At the PET-OMat-S (machine-learned potential) level, CaMn<sub>2</sub>P<sub>2</sub> (space group P2<sub>1</sub>/m) shows a conventional cell volume (10 atoms) of 161.6 Å³ and a volume per atom of 16.16 Å³.